First-principles data

crystal  symmetry  method  remark  result
Pb₂SeTe  No. 25  PBEsol  -  volume of the conventional unit cell 125.1 Å³; number of formula units Z 1
PbBiPO₅  No. 2  MACE-MPA-0 (machine-learned potential)  -  volume of the conventional unit cell (Z = 2) 256.9 Å³
cubic CoO  No. 225  PBEsol  not the ground state  volume of the conventional unit cell 71.95 Å³; number of atoms in the cell 8
LiCu₃N  No. 221  r2SCAN  -  volume of the conventional unit cell 57.45 Å³; number of formula units Z 1